Task: estimate the r²SCAN result for KNaTc2O6 (space group P4/mmm, no. 123).
Answer: volume 11.5 Å³ per atom

Task: estimate the r²SCAN result for ScMg2ZrCu2Au2 (space group P-4m2, no. 115).
Answer: permittivity at 633 nm (ε1) -2.1 and permittivity at 633 nm (ε2) 11

Q: What does GGA-PBEsol give for a (100)-oriented Ag7Cu2 surface (space group P-1, no. 2) (thickness t = 14.4 Å)?
A: The computed band gap is 0.00 eV.

Task: estimate the r2SCAN+rVV10 with HSE06 band edges result for HgCdTe2(100) [zincblende (110)]/cubic GaN(110), lattice match 2.
Answer: valence offset (film less substrate) 1.25 eV and conduction offset (film less substrate) -1.32 eV

Q: What does r2SCAN+rVV10 shifted to the HSE06 gap give for Bi2S3 (space group C2/m, no. 12)?
A: The computed onset above band gap is 0.63 eV, the onset of direct absorption at 10 per μm is 2.32 eV, the direct absorption at 589 nm is 5.0 per μm and the efficiency of an ideal solar cell 0.5 μm thick by direct absorption is 18.0 %.

Q: What does r2SCAN+U give for the (01-12) surface of calcite-type FeBO3 (space group R-3c) (ending in half a plane of BO over O)?
A: The outer atoms move out from slab middle (O) is -0.19 Å and the outer atoms move out from slab middle (B) is -0.58 Å.

Task: estimate the r²SCAN result for Sc6RhAu5 (space group Cmmm, no. 65).
Answer: states at the Fermi level 0.60 per eV per atom

Task: estimate the r²SCAN result for BiScOsO6 (space group P-31c, no. 163).
Answer: states at Fermi level with spin-orbit coupling 0.38 per eV per atom

Q: What does r²SCAN give for K2Sr(SeO4)2 (space group R-3m)?
A: The mean electron effective mass is 0.56 electron masses.

Task: estimate the GFN1-xTB (tight binding) result for GeSi4C5 (space group I-4m2).
Answer: computed smallest direct gap 2.292 eV

Q: What does r2SCAN+rVV10 give for Ga2TeS4 (space group I4/m, no. 87) (at 300 kelvin)?
A: The lattice thermal conductivity is 6.5 W/(m K), the isotopically pure lattice thermal conductivity is 6.6 W/(m K), the lattice thermal conductivity in 100 nm grains is 3.7 W/(m K), the lattice thermal diffusivity is 4.0 mm²/s, the isochoric heat capacity is 1.63 MJ/(m³ K) and the heat capacity weighted anharmonic linewidth percent of frequency is 1.7.

Task: estimate the DD-RSH-CAM result for Sn2ZrF8 (space group C2/m, no. 12) (biaxially strained by +2.4% in the (001) plane, cell otherwise fixed).
Answer: computed band gap 7.11 eV

Task: estimate the r2SCAN+U result for AgNiF3 (space group Cmcm) (at 300 K).
Answer: median speed (heat carriers along the best direction) 1.8 km/s and median lifetime (heat carriers along the best direction) 1.8 ps

Q: What does HSE06 + SOC give for p-type transport in MgTiRhAl (space group F-43m, no. 216)?
A: The Seebeck coefficient at 300 K (doping 1e+18 per cm³) is 742 μV/K, the Seebeck coefficient at 300 K (doping 1e+19 per cm³) is 544 μV/K, the Seebeck coefficient at 300 K (doping 1e+20 per cm³) is 348 μV/K and the Seebeck coefficient at 300 K (doping 1e+21 per cm³) is 169 μV/K.

Task: estimate the r2SCAN with HSE06 band edges result for the point defect O_P in CaIn2P2 (space group P63/mmc, no. 194).
Answer: emission width at 300 K (hole capture at charge -2) 0.30 eV

Task: estimate the r2SCAN + SOC result for holes in CaTe2 (space group I4/mcm) (remark: The undoped crystal's own electrons and holes change the coefficient by 10 μV/K or more up to 10¹⁸ per cm³ at 300 K, up to 10¹⁹ at 600 K and up to 10²⁰ at 900 K, and the second set's often at heavier doping and lower temperature too. Those values, of which some even have their sign reversed, hang on the gap, and on giving electrons and holes the same relaxation time. r2SCAN usually makes a gap too narrow. HSE06 gives these bands a gap of 0.58 eV).
Answer: highest power factor over relaxation time (with a coefficient of at least 100 microvolt per K, 900 K) 16 ×10¹⁰ W/(m K² s)